r2SCAN meta-GGA gives BaNi2Si (space group Pmmn, No. 59) a ħΩ_p of 3.6 eV, a ⟨v_F²⟩^(1/2) of 0.50 ×10⁶ m/s, an ω_log of 15 meV, a root-mean-square phonon energy ħω_2 weighted by electron–phonon coupling of 21 meV, a λ⟨(ħω)²⟩ of 99 meV² and a median phonon energy weighted by α²F(ω)/ω of 16 meV.

HSE06 hybrid DFT gives the point defect C_O in AuAsO4 (space group C2/c, No. 15) (site 8f at 0.02 0.23 0.07) a charge-state transition level (0/2+) referenced to the VBM of 0.83 eV and a charge-state transition level (0/2+) under the CBM of 2.89 eV.

r2SCAN meta-GGA gives CuSiF6 (space group P-1, No. 2) an E_above_hull of 2 meV atom⁻¹, a crystal binding energy relative to isolated atoms of 4.53 eV/atom and a density ρ of 3.91 g cm⁻³.

r2SCAN meta-GGA gives Cu3Au2Zn4 (space group C2/m, No. 12) a 400–700 nm absorption cross section per volume of a sphere in water in the small-particle limit of 22 μm²/μm³ and a 700–1350 nm absorption cross section per volume of a sphere in water in the small-particle limit of 1.2 μm²/μm³.